{"compound": "amorphous 80Al2O3–20Na2O (mol%)", "method": "r2SCAN+rVV10", "remark": "a learned potential made the glass", "density [g/cm3]": 2.906, "E-modulus [GPa]": 123.008, "average coordination number of the cations": 4.650, "average distance between bonded atoms [Å]": 1.955, "energy of formation from the elements [eV per atom]": -3.063}
{"compound": "rhombohedral Zr3Ru4Sn", "space_group": "No. 166", "method": "r2SCAN", "electron effective mass m* [m_e]": 0.39}
{"compound": "monolayer MoTe2 stacked on monolayer WTeS", "method": "r2SCAN+rVV10", "Eb [meV/Å^2]": 17.69, "interlayer distance [Å]": 3.602, "interface dipole barrier [eV]": -0.126}
{"compound": "rhombohedral β-cuprous thiocyanate", "system": "S vacancy, in equilibrium with the host's decomposition products", "method": "r2SCAN with HSE06 band edges", "E_form at the VBM (q = 0) [eV]": 0.75}
{"compound": "orthorhombic W2C (tungsten hemicarbide)", "space_group": "No. 58", "method": "r2SCAN", "Im ε_inter at ħω = 3 eV": 16, "Im ε_inter at ħω = 5 eV": 13}
{"compound": "hexagonal Cr4AuGaC2", "space_group": "No. 187", "method": "r2SCAN", "Ga-site Vzz [×10²¹ V/m²]": -15.6, "EFG asymmetry (Ga)": 0.00, "magnitude of the Ga quadrupole coupling constant [MHz]": 64.5, "highest nuclear quadrupole resonance frequency of gallium [MHz]": 32.3}
{"compound": "monoclinic Fe2Pt2PdNi2", "space_group": "No. 12", "system": "under uniaxial strain of +0.5% in the [001] direction", "method": "PET-OMat-S (machine-learned potential)", "average volume per atom [Å³ per atom]": 12.8}
{"compound": "K2NiF4-type dibarium stannate", "method": "r2SCAN", "formation energy from the elements [eV per atom]": -2.61}
{"compound": "tetragonal Ca2Rh3ZnGa4", "space_group": "No. 115", "method": "r2SCAN", "reflectance at 450 nm [%]": 54, "reflectance at 550 nm [%]": 59, "reflectance at 633 nm [%]": 66, "reflectance at 650 nm [%]": 69}
{"compound": "GaS", "space_group": "R-3m", "system": "Ga vacancy", "method": "r2SCAN+rVV10 with HSE06 band edges", "remark": "further charges may be stable", "free-to-bound emission linewidth at 300 K (hole capture in charge state -3) [eV]": 0.37}
{"compound": "monoclinic Mg2HgSe3", "space_group": "No. 9", "system": "Hg antisite on the Mg site, 4a position with (x, y, z) = (0, 0.08, 0)", "method": "r2SCAN+rVV10 with HSE06 band edges", "zero-phonon line (ZPL) for electron capture at q = +2 [eV]": 1.80}
{"compound": "tetragonal SrCe(AsO4)2", "space_group": "No. 82", "method": "HSE06", "calculated direct gap Eg^dir [eV]": 2.88, "calculated band gap including spin-orbit coupling [eV]": 2.72, "calculated direct gap Eg,dir with spin-orbit coupling included [eV]": 2.75}
{"compound": "MgHg3Se4", "space_group": "I-42m", "system": "electrons", "method": "r2SCAN with spin–orbit coupling", "remark": "The undoped crystal's own electrons and holes change the coefficient by 10 μV/K or more up to 10¹⁸ per cm³ at 600 K and up to 10¹⁸ at 900 K, and the second set's often at heavier doping and lower temperature too. Those values hang on the gap, and on giving electrons and holes the same relaxation time. r2SCAN usually makes a gap too narrow. HSE06 gives these bands a gap of 0.69 eV", "maximum S²σ/τ at 900 K for abs(S) ≥ 100 μV/K [×10¹⁰ W/(m K² s)]": 4.3}
{"compound": "tetragonal Y2Ir4AlSn3", "space_group": "No. 115", "method": "r2SCAN", "plasma frequency ωp [eV]": 3.72, "√⟨v_F²⟩ [×10⁵ m/s]": 4.10, "ρλ [×10⁻¹⁶ Ω m²]": 16.2, "minimum plasma frequency [eV]": 2.83, "highest plasma frequency ωp in any direction [eV]": 4.09, "product of resistivity and electron mean free path along the most favourable axis [×10⁻¹⁶ Ω m²]": 14.1}
{"compound": "orthorhombic Y3Zn3Ga8", "space_group": "No. 71", "method": "r2SCAN", "Bader partial charge averaged over Y sites [e]": 1.57, "Bader partial charge averaged over Zn sites [e]": -0.22, "Bader partial charge averaged over Ga sites [e]": -0.50}
{"compound": "Sc3WRu4", "space_group": "R-3m", "method": "r2SCAN", "volume-normalised absorption cross-section of a small spherical particle in water over 400–700 nm [μm²/μm³]": 9.3, "volume-normalised absorption cross-section of a small spherical particle in water over 700–1350 nm [μm²/μm³]": 3.3}